Within r2SCAN+U, InGeWO$_6$ [P4$_2$nm, #102] is found to have a magnetic moment per atom of 0.0 μB per atom.
NaBaCoH$_6$ [F-43m, #216] was studied in DFT-LDA, where its conduction-band effective mass equals 0.88 m0.
Within r2SCAN meta-GGA, VW$_2$B$_4$ [Immm, #71] is found to have a V$_{zz}$ at the V nucleus of 1.47 ×10²¹ V/m², a η of the EFG at V of 0.12, a V quadrupolar coupling magnitude of 1.85 MHz, a highest pure quadrupole resonance frequency of vanadium of 0.396 MHz, a V$_{zz}$ at the W nucleus of -5.39 ×10²¹ V/m² and a η of the EFG at W of 0.79.
The (221) surface of VPt3 [Pm-3m] was studied in r2SCAN meta-GGA, where its workfunction equals 4.9 eV.
CuAl2 on BAs(001) was studied in r2SCAN with HSE06 band edges (remark: this method failed its lab check), where its electron injection barrier equals 1.33 eV and its hole injection barrier equals 0.43 eV.
a Nb(100) (Im-3m)/Sr$_3$SiO(010) (Pnma) stack was studied in r2SCAN+rVV10, where its shortest film–substrate distance equals 2.15 Å and its dipole potential step across the interface equals 1.80 eV.
Within r2SCAN+rVV10 with HSE06 band edges, P21/m ZrTe3(001) on Pa-3 FeS2(100) (remark: this method failed a lab check: a barrier's change between two metals on one substrate) is found to have an electron injection barrier of 0.92 eV and a hole injection barrier of 1.31 eV.
An O-site vacancy in MgAl$_2$O$_4$ spinel was studied in r2SCAN, against HSE06's band edges, where its donor energy level below the bottom of the conduction band equals 3.00 eV and its min(E$_T$ − E$_V$, E$_C$ − E$_T$) for the deepest defect level equals 3.41 eV.